Simulation summary

| crystal | symmetry | case | method | remark | result |
|---|---|---|---|---|---|
| Ba4Nb2O9 | P63/m, no. 176 | - | DFT-r2SCAN | - | percentage lattice strain Δa/a at 1% volume dilatation 0.25; % change in c per 1% change in cell volume 0.51 |
| Eu2OCl3 | C2/m, no. 12 | - | DFT-r2SCAN | - | Eu 5d PDOS at E_F (states/eV/Eu atom) 0.063; Eu 4f PDOS at E_F (states/eV/Eu atom) 4.44; O 2p PDOS at E_F (states/eV/O atom) 0.20; Cl 3p PDOS at E_F (states/eV/Cl atom) 0.069 |
| PdGeS3 | C2/m, no. 12 | aluminum-on-germanium substitution, Δμ at the growth limit of lowest defect ΔH_f | r²SCAN+rVV10 with HSE06 band edges | - | defect formation energy of the 0 charge state for E_F at the valence band edge 1.57 eV; defect formation energy of the -1 charge state for E_F at the valence band edge 1.71 eV |
| V3Cr2Mn | P4/mmm, no. 123 | - | DFT-r2SCAN | - | net spin moment 0.23 μB per atom |
| hexagonal close-packed Zn | - | relaxed from hcp | optB88-vdW | - | resistivity–mean free path product in the basal plane 10.02 10⁻¹⁶ Ω m²; c-axis resistivity–mean free path product 7.758 10⁻¹⁶ Ω m² |
| CaLa2IrO6 | P21/c, no. 14 | - | DFT-r2SCAN | - | rate of change of the band gap with pressure -3.7 meV/GPa; calculated ∂E_g/∂(ln V) 0.56 eV; calculated direct-gap volume deformation potential a_V 0.09 eV; logarithmic volume derivative of the magnetic moment 0.10; hydrostatic bulk modulus 153 GPa |
| CdInBr3 | Pnma, no. 62 | - | r²SCAN and r²SCAN+rVV10 | - | static dielectric constant κ 23.6 |
| beta-AgGaO2 | - | CB electrons | r²SCAN + SOC | The undoped crystal's own electrons and holes change the coefficient by 10 μV/K or more up to 10¹⁸ per cm³ at 600 K and up to 10¹⁹ at 900 K, and the second set's often at heavier doping and lower temperature too. Those values hang on the gap, and on giving electrons and holes the same relaxation time. r2SCAN usually makes a gap too narrow. HSE06 gives these bands a gap of 1.78 eV | Seebeck coefficient at 600 K and a carrier concentration of 1e+18 cm⁻³ -394 μV K⁻¹; Seebeck coefficient at 600 K and a carrier concentration of 1e+19 cm⁻³ -217 μV K⁻¹; Seebeck coefficient at 600 K and a carrier concentration of 1e+20 cm⁻³ -75 μV K⁻¹ |
| GaV2O4 | I-4m2, no. 119 | - | DFT-HSE06 | - | calculated band gap 0.79 eV |
| KZnB3O6 | P-1, no. 2 | neutral oxygen vacancy (site 4 of 6), 44-atom supercell, referenced to the pure elements | DFT-HSE06 | - | formation energy 6.07 eV |
| C16H12FeN8 | C2/c, no. 15 | - | r²SCAN+rVV10 | - | distance to the convex hull 237 meV per atom; energy of cohesion 5.20 eV/atom; theoretical density 1.60 g/cm³ |
| Zn3BeSe4 | P-43m, no. 215 | - | r²SCAN+rVV10 | - | heat of formation -0.84 eV/atom |